Simulation summary

Formula, Symmetry, Case, Method, Remark, Result, measured
PdNiIn₃, P3̄m1, "(112̄0) surface plane, d_slab = 6.7 Å", PBEsol, doubtful, density of states within about 0.2 eV of the Fermi level 0.478 states/eV per atom, -
CaAgP, P2₁/m, -, r2SCAN, -, distance to the next valence band 0.52 eV, -
Ti3Ta, Cmcm, -, r2SCAN, -, states at the Fermi level per eV per atom of its element (Ti 3d) 1.05; states at the Fermi level per eV per atom of its element (Ta 5d) 0.75, -
Mg2HfSnN4, P2/m, -, r2SCAN, -, shear modulus 130 GPa; Young's modulus 316 GPa; Poisson ratio 0.22; density 7.42 g/cm³; hydrostatic bulk modulus 184 GPa; universal anisotropy index 0.67, -
Rh7Zn, Fm-3m, -, LDA, -, density of states within about 0.2 eV of the Fermi level 1.178 states/eV per atom, -
La₂ScCu₂, P4/mbm, -, r2SCAN, -, states at the Fermi level 1.01 per eV per atom, -
Mg2CdZn2S5, I-4m2, +3% biaxial strain in the (001) plane, PBEsol, -, lowest optical phonon at the zone centre (negative if imaginary) 49.44 cm⁻¹; mean electronic relative permittivity 5.295; long-wavelength refractive index (mean over directions) 2.301; birefringence (extraordinary less ordinary index) -0.061, -
NbVSi, Pnma, -, r2SCAN, -, interband ε2 (0.5 eV) 62; interband ε2 (0.75 eV) 52; interband ε2 (1 eV) 38; interband ε2 (1.25 eV) 32; interband ε2 (1.5 eV) 31; interband ε2 (2 eV) 23, -
Pb₀.₇₄₅Ca₀.₂₅₅S, Fm3̄m, chemically disordered alloy, HSE06, -, computed band gap with spin-orbit coupling 1.22 eV, -
PrMg₂Rh, Cmcm, -, anisotropic Eliashberg theory in r2SCAN, -, "superconducting temperature by anisotropic Eliashberg theory in r2SCAN, with any correction for spin-orbit coupling 1.3 K", -
Fe₂GeS₄, P4̄2m, -, r2SCAN+rVV10, -, largest atomic moment 3.09 μB; magnetisation 0.00 T; lead of parallel spins over the best other order -229 meV per magnetic atom, "Fe2GeS4 (phase not stated): ordered moment 3.98 μB (for Fe, 4.2 K, Fe I site)"
ordered CuIn₀.₅Al₀.₅S₂, I4̄, free holes, r2SCAN + SOC, "The undoped crystal's own electrons and holes change the coefficient by 10 μV/K or more up to 10¹⁸ per cm³ at 900 K, and the second set's often at heavier doping and lower temperature too. Those values hang on the gap, and on giving electrons and holes the same relaxation time. r2SCAN usually makes a gap too narrow. HSE06 gives these bands a gap of 2.06 eV", Seebeck coefficient at 900 K (doping 1e+18 per cm³) 742 μV/K; Seebeck coefficient at 900 K (doping 1e+19 per cm³) 610 μV/K; Seebeck coefficient at 900 K (doping 1e+20 per cm³) 413 μV/K; Seebeck coefficient at 900 K (doping 1e+21 per cm³) 220 μV/K, -
ZnAs2Te, R3m, -, BEEF-vdW, doubtful: the gap is so narrow that the bands may be inverted, hole mass (harmonic mean over directions) 0.252 m_e, -
Sn₃Br₅Cl, Cmmm, 119Sn Mössbauer spectrum, r2SCAN+rVV10, -, mean isomer shift against CaSnO3 or SnO2 4.21 mm/s, -
SrPd₂AsP, I4/mmm, -, r2SCAN, -, nearest neighbours (Pd–P) 2.42 Å; nearest neighbours (Pd–As) 2.57 Å; nearest neighbours (Sr–P) 3.29 Å, -
W₂VSe₄Te₂, P3m1, -2% isotropic strain within the (0001) plane, rVV10, doubtful, energy relative to the unstrained cell 9.200 meV/atom, -
Ca₃CuAl₃Ge₂, P6̄2m, -, r2SCAN, -, "electrons per atom (filled shells, Ge 4p) 3.6; band centre from the Fermi level (filled shells, Ge 4p) -2.32 eV", -
ScZr₅Zn₄, P4/mmm, -, r2SCAN, "metallic, and in good metals electrons carry most of the heat", bulk over shear modulus 2.16; longitudinal sound speed 5.02 km/s; transverse sound speed 2.69 km/s; mean sound speed 3.00 km/s; Debye temperature 332 K; minimum lattice thermal conductivity 0.80 W/(m K), -
C₂H₆OS, P2₁/c, -, r2SCAN+rVV10, -, quadrupole coupling size (S) 32.9 MHz; highest NQR line (S) 16.7 MHz, -
NaCaMgCrSi4O12, C2, -, r2SCAN+U, -, mean Bader basin volume (Na) 7.9 Å³; mean Bader basin volume (Ca) 11.4 Å³; mean Bader basin volume (Mg) 4.5 Å³; mean Bader basin volume (Cr) 7.8 Å³; mean Bader basin volume (Si) 2.8 Å³; mean Bader basin volume (O) 14.3 Å³, -
C₂₀H₂₄Cl₂N₈Ru, I4, -, r2SCAN+rVV10 shifted to the HSE06 gap, -, refractive index at 589 nm (across c) 2.11; refractive index at 589 nm (along c) 1.77, -
Ru₄Al₃Ge, Pmmm, -, r2SCAN, -, unscreened plasma energy of free electrons 6.89 eV; least unscreened plasma energy over polarisations 6.58 eV; lowest plasmon 23.25 eV; sunlight absorbed by an opaque piece 38 %; daylight through a 10 nm film 54 %; width of hyperbolic range 0.00 eV, -
Ca₂CrNbO₆, I4/m, -, r2SCAN+U and HSE06, has imaginary modes, electronic permittivity 4.68; refractive index 2.16; birefringence 0.026; reflectance below the gap 0.135; electronic polarisability 15.2 Å³ per formula unit; highest polar longitudinal frequency 836 cm-1, -
K2NaNpBr8, P2/m, -, HSE06, -, computed band gap 2.07 eV, -
gamma0-Li₂ZnSiO₄, -, -, r2SCAN, -, gap slope with pressure 40.7 meV/GPa; computed gap slope with log volume -3.98 eV; computed least direct gap slope with log volume -3.98 eV; hydrostatic bulk modulus 97.7 GPa, -
Li₃TiIn₄, P4/mmm, (104) surface plane, r2SCAN, -, surface energy 0.73 J/m2, -
Li₃CeTe₃, R3̄, -, r2SCAN+rVV10, -, volume 29.0 Å³/atom, -
Sc₂Co₃Ru, P6₃/mmc, -, r2SCAN, -, unscreened plasma energy of free electrons 3.22 eV; least unscreened plasma energy over polarisations 2.98 eV; lowest plasmon 9.73 eV; plasmonic quality −ε1/ε2 at 633 nm 0.12; sunlight absorbed by an opaque piece 38 %; daylight through a 10 nm film 19 %, -
Sr2ZrGeS5, Cmc21, -, r2SCAN, -, energy above hull 121 meV/atom; cohesive energy 4.78 eV/atom; density 3.74 g/cm³, -
Ni(001)/β-YF3-structured YF₃(111) interface, -, -, r2SCAN+rVV10, -, spacing 1.91 Å, -
GdNi₂Ga, Pmma, "double counting: fixed, bands: r2scan, kelvin: 600", r2SCAN+DMFT at 600 K with a fixed double counting, -, "magnetic ions' share of the states at the poorer edge of the gap by DMFT, taken as 0 if there is no gap or a wide band sets it 0.00 %", -
HfTi₂Se₆, P3̄1m, -, r2SCAN+rVV10, -, wavelength (dip in reflectance) 490 nm; reflectance (dip in reflectance) 27 %, -